compound & symmetry & case & theory & remark & result \\
\hline
amorphous Ti37Hf36Al27 oxide & - & - & r2SCAN+rVV10 & a learned potential made the glass & mass density 5.972 g cm⁻³; Young's modulus (Y) 132.988 GPa; mean coordination of the cations 5.692; average bond length 1.982 angstrom; formation energy E$_{f}$ -3.430 eV per atom \\
Al1 As2 B4 P3 & Imm2 & - & PBEsol & - & K$_{0}$ 134 GPa \\
Ag1 Cs2 Nb1 S4 & P$\bar{1}$ & Pb$_{Ag}$ center, 1-in-4 replacement & HSE06 & - & substitution energy E$_{sub}$ 1.46 eV \\
Cd2 Pd1 Y3 & P4/mmm & - & HSE06 & - & calculated band gap 0.00 eV \\
Co2 Cu1 Ta3 & P4/mmm & - & PBEsol & - & K$_{0}$ 224 GPa \\
CrFe2Pd8 & C2/m & (100) surface, 13.2 Å film & PBEsol & not the ground state & calculated band gap 0.00 eV \\
RbK2GeF8 & P2/m & - & HSE06 & - & largest absolute integrated magnetization in any F atomic sphere 0.48 Bohr magnetons \\
Ca4 Nb2 O9 & P2$_{1}$/c & V$_{O}$ center, at (0.15, 0.67, 0.6), Wyckoff 4e, for the growth condition that minimizes the defect's E$_{f}$ & r2SCAN with HSE06 band edges & further charges may be stable; By its imaginary polar vibration the perfect crystal would distort at 0 K, and these numbers are for the undistorted form & defect formation energy with E$_{F}$ halfway between the VBM and CBM -1.53 eV \\